Calculated properties

Within r2SCAN+rVV10, the Ge2O3(0001) surface in #148 (Ge-terminated, with 3 O beneath) is found to have a cleavage energy of 17.6 meV/Å² and a tensile surface stress averaged over directions of 0.0 N/m.